Calculated properties

orthorhombic vanadium selenide VSe2 in Fmm2 by r²SCAN+rVV10 -> M_tot (monolayer) 1 μB per formula unit, monolayer thickness between outermost atomic centers 3.16 Å, centre-to-centre layer separation in the crystal 6.48 Å, nearest atom-pair distance across the interlayer gap 3.71 Å
rhombohedral MnGeSe3 in R-3 by r²SCAN+rVV10 -> M_tot (monolayer) 4 μB per formula unit, monolayer thickness between outermost atomic centers 3.35 Å, layer strain upon isolation from the bulk -0.3 %, centre-to-centre layer separation in the crystal 6.46 Å, nearest atom-pair distance across the interlayer gap 3.74 Å
monoclinic magnesium nickel bromide Mg2NiBr6 in C2/m by r²SCAN+U+rVV10 -> M_tot (monolayer) 2 μB per formula unit, monolayer thickness between outermost atomic centers 3.04 Å, layer strain upon isolation from the bulk 0.0 %, centre-to-centre layer separation in the crystal 6.24 Å, nearest atom-pair distance across the interlayer gap 3.89 Å